First-principles data

| compound | symmetry | method | total spin moment [μB per formula unit] |
|---|---|---|---|
| ThHfCN | R3m | r2SCAN meta-GGA | 0.00 |